Task: estimate the r²SCAN result for SrNi4In in F-43m.
Answer: DOS(E_F) 0.51 per eV per atom

Q: What does r²SCAN give for La2PdPt3Ga4 in P-4m2?
A: The DOS(E_F) is 0.62 per eV per atom.

Q: What does r²SCAN give for MgPt9Zn2 in P4/mmm?
A: The DOS(E_F) is 0.90 per eV per atom.

Q: What does r²SCAN give for ZrTiMnIr in F-43m?
A: The DOS(E_F) is 0.22 per eV per atom.

Task: estimate the r2SCAN+rVV10 result for TiTeSe in P21/m.
Answer: DOS(E_F) 0.28 per eV per atom

Task: estimate the r²SCAN result for Y4InSnN2 in P-6m2.
Answer: DOS(E_F) 0.43 per eV per atom

Task: estimate the r²SCAN result for Y6Cu5Ga in Cmmm.
Answer: DOS(E_F) 0.52 per eV per atom

Task: estimate the r²SCAN result for NaTlN in C2/m.
Answer: DOS(E_F) 0.32 per eV per atom

Q: What does r²SCAN give for Ba2Cu3P4 in Ibam?
A: The DOS(E_F) is 0.28 per eV per atom.

Q: What does r²SCAN give for Co2MnIn in P4/mmm?
A: The DOS(E_F) is 0.57 per eV per atom.

Task: estimate the r2SCAN+rVV10 result for Sr2CuAuSb2 in P-6m2.
Answer: DOS(E_F) 0.023 per eV per atom

Q: What does r²SCAN give for Ca2Ni3Zn in P63/mmc?
A: The DOS(E_F) is 0.59 per eV per atom.